First-principles data

| Formula | Space group | Theory | Result |
|---|---|---|---|
| carlinite (dithallium sulfide) | - | r2SCAN0 | unit cell volume (hexagonal axes, 81 atoms) 2511 Å³ |
| vacancy-ordered double perovskite rubidium hexabromostannate(IV) | - | WC | unit cell volume (Z = 4) 1210 Å³; volume per atom 33.61 Å³ |
| tetragonal perovskite barium metatitanate | - | LDA | conventional cell volume 62.20 Å³; number of formula units Z 1 |
| K4BeP2 | R-3m | r2SCAN | conventional cell volume (hexagonal axes) 674.3 Å³; number of atoms in the cell 21; volume per atom 32.11 Å³ |
| TiPtS2Se2 | C2/m | rVV10 | volume of the conventional unit cell 257.4 Å³; number of formula units Z 2 |
| TlSrI3 | Cmcm | PBEsol | unit cell volume (20 atoms) 823.6 Å³ |
| bct Si | I4/mmm | SevenNet-0 (machine-learned potential) | conventional cell volume (8 atoms) 170.7 Å³ |
| Rb4BeAsP | P1 | r2SCAN | unit cell volume (Z = 3) 785.7 Å³ |
| Co6RuNi | Pmm2 | r2SCAN | conventional cell volume (Z = 1) 88.88 Å³; volume per atom 11.11 Å³ |
| Be2SeS | Cmmm | HSE06 | unit cell volume 262.0 Å³; number of formula units Z 4; volume per atom 16.37 Å³ |
| Nb2Sn | P63/mmc | r2SCAN | cell volume V (Z = 2) 114.4 Å³; volume per atom 19.07 Å³ |
| La2Mn2O5 | Cmcm | r2SCAN+U | unit cell volume (36 atoms) 517.0 Å³ |
| VSnAs2 | P21 | r2SCAN+rVV10 | unit cell volume (Z = 20) 1651 Å³; volume per atom 20.64 Å³ |
| IrGe | Pnma | AM05 | cell volume 123.2 Å³; number of atoms in the cell 8 |
| SnGe4Pb | C2 | PBEsol | unit cell volume (Z = 4) 563.6 Å³ |
| Sc4SbTe4 | C2/m | HSE03 | unit cell volume 499.0 Å³; number of formula units Z 2 |